{"formula": "Pt2NiGe3", "sg": "C2/m, No. 12", "xc": "r2SCAN", "interband ε2 (0.5 eV)": 79, "interband ε2 (0.75 eV)": 39, "interband ε2 (1 eV)": 27, "interband ε2 (1.25 eV)": 23, "interband ε2 (1.5 eV)": 19, "interband ε2 (2 eV)": 15}
{"formula": "Zn4Cu8La", "sg": "I4/mmm, No. 139", "xc": "r2SCAN", "interband ε2 (3 eV)": 9.6, "interband ε2 (5 eV)": 6.2}
{"formula": "Pd6InSb2", "sg": "P-62m", "xc": "r2SCAN", "interband ε2 (3 eV)": 9.4, "interband ε2 (5 eV)": 6.7}
{"formula": "VNb2Ti", "sg": "P4/mmm, No. 123", "xc": "r2SCAN", "interband ε2 (0.5 eV)": 106, "interband ε2 (0.75 eV)": 66, "interband ε2 (1 eV)": 44, "interband ε2 (1.25 eV)": 26, "interband ε2 (1.5 eV)": 20, "interband ε2 (2 eV)": 18}
{"formula": "AlMgBa", "sg": "Pnma, No. 62", "xc": "r2SCAN", "interband ε2 (3 eV)": 10, "interband ε2 (5 eV)": 3.2}
{"formula": "W5VTa2", "sg": "I4/mmm, No. 139", "xc": "r2SCAN", "interband ε2 (3 eV)": 18, "interband ε2 (5 eV)": 22}
{"formula": "YHfPt2", "sg": "P21/m", "xc": "r2SCAN", "interband ε2 (3 eV)": 9.0, "interband ε2 (5 eV)": 11}
{"formula": "SrRhO3", "sg": "Cmcm", "xc": "r2SCAN", "interband ε2 (0.5 eV)": 6.6, "interband ε2 (0.75 eV)": 2.5, "interband ε2 (1 eV)": 1.9, "interband ε2 (1.25 eV)": 1.4, "interband ε2 (1.5 eV)": 1.1, "interband ε2 (2 eV)": 4.5}
{"formula": "Mn4Ti5", "sg": "P-3m1, No. 164", "xc": "r2SCAN", "interband ε2 (3 eV)": 18, "interband ε2 (5 eV)": 8.6}
{"formula": "RuFeTaZr", "sg": "P4mm, No. 99", "xc": "r2SCAN", "interband ε2 (0.5 eV)": 58, "interband ε2 (0.75 eV)": 31, "interband ε2 (1 eV)": 29, "interband ε2 (1.25 eV)": 27, "interband ε2 (1.5 eV)": 28, "interband ε2 (2 eV)": 25}
{"formula": "SnInZn2Sr", "sg": "I4mm, No. 107", "xc": "r2SCAN", "interband ε2 (3 eV)": 17, "interband ε2 (5 eV)": 4.8}
{"formula": "ScGa6", "sg": "P4/nbm", "xc": "r2SCAN", "interband ε2 (3 eV)": 27, "interband ε2 (5 eV)": 6.0}
{"formula": "Ca2Pd6SiB", "sg": "R-3m", "xc": "r2SCAN", "interband ε2 (0.5 eV)": 72, "interband ε2 (0.75 eV)": 42, "interband ε2 (1 eV)": 27, "interband ε2 (1.25 eV)": 19, "interband ε2 (1.5 eV)": 12, "interband ε2 (2 eV)": 19}
{"formula": "Hg2AsF6", "sg": "C2/m, No. 12", "xc": "r2SCAN+rVV10", "interband ε2 (0.5 eV)": 0.00, "interband ε2 (0.75 eV)": 0.00, "interband ε2 (1 eV)": 0.00, "interband ε2 (1.25 eV)": 0.00, "interband ε2 (1.5 eV)": 0.00, "interband ε2 (2 eV)": 0.00}
{"formula": "Bi4Mg2YBa2", "sg": "C2/m, No. 12", "xc": "r2SCAN+rVV10", "interband ε2 (0.5 eV)": 3.1, "interband ε2 (0.75 eV)": 2.4, "interband ε2 (1 eV)": 3.0, "interband ε2 (1.25 eV)": 3.8, "interband ε2 (1.5 eV)": 4.8, "interband ε2 (2 eV)": 12}
{"formula": "Sc4GeC2Sb", "sg": "P-6m2, No. 187", "xc": "r2SCAN", "interband ε2 (3 eV)": 9.0, "interband ε2 (5 eV)": 8.3}
{"formula": "Sr2Au4Ga3Sn", "sg": "P-4m2", "xc": "r2SCAN", "interband ε2 (3 eV)": 5.4, "interband ε2 (5 eV)": 5.9}
{"formula": "Bi5In4", "sg": "C2/m, No. 12", "xc": "r2SCAN+rVV10", "interband ε2 (3 eV)": 3.3, "interband ε2 (5 eV)": 2.0}
{"formula": "Ga2GePo", "sg": "I-42d, No. 122", "xc": "r2SCAN+rVV10", "interband ε2 (3 eV)": 14, "interband ε2 (5 eV)": 9.4}
{"formula": "CuPd7", "sg": "Fm-3m, No. 225", "xc": "r2SCAN", "interband ε2 (3 eV)": 9.1, "interband ε2 (5 eV)": 5.4}